DFT results

Calculations on monoclinic ordered InP0.4As0.4Sb0.2 (Cm, No. 8) with PET-OMAD-S (machine-learned potential) yield a G_Hill of 25.12 GPa, a Hill-averaged Young's modulus of 65.26 GPa, a Poisson's ratio (Voigt–Reuss–Hill average) of 0.299, a Vickers hardness HV from an empirical formula of 3.794 GPa, a polycrystalline longitudinal elastic wave velocity vl of 4.045 km s⁻¹ and a transverse wave speed cT in a polycrystalline solid of 2.166 km s⁻¹.
With r2SCAN, we obtain for tetragonal RuPdPt4 (P4/mmm, No. 123) a bulk elastic modulus of 265 GPa.
With HSE06, we obtain for the point defect Ni_{Zn} in monoclinic CaZn3O4 (Cm, No. 8) (on the 2a site, fractional coordinates 0.24, 0, 0.89) an E(1+/0) - E_VBM of 1.13 eV and an E_CBM - E(1+/0) of 1.89 eV.
Calculations on YRh3Ge2 (Imma) with r2SCAN yield a DOS at the Fermi level of 0.15 per eV per atom.
With GFN1-xTB (tight binding), we obtain for tetragonal ordered AgI0.75Br0.25 (I-42m, No. 121) a lowest zone-center optical phonon frequency (negative if imaginary) of 42.35 cm⁻¹.
With r2SCAN, we obtain for Ag2MnGeS4 (I-42m) a magnitude of CQ(S) of 23.0 MHz and a highest nuclear quadrupole resonance frequency of sulfur of 11.6 MHz.
With r2SCAN+U, we obtain for trigonal ScWMoO6 (P-31c, No. 163) a G of 96.1 GPa, a Young's modulus (Y) of 246 GPa, a Poisson ratio (ν) of 0.28, a theoretical density of 6.66 g/cm^3, a bulk modulus of 175 GPa and a universal anisotropy of 0.57.
With MS-PBEl, we obtain for monoclinic RhAgP2O8 (C2/m, No. 12) (biaxial ε∥ = +2%, (001) plane) an average DOS within approximately ±0.4 eV of the Fermi level of 0.439 states/eV per atom, a spin polarisation of the electronic states near the Fermi level of -16.36 % and a largest single-site spin moment (m_max) of 0.357 μ_B.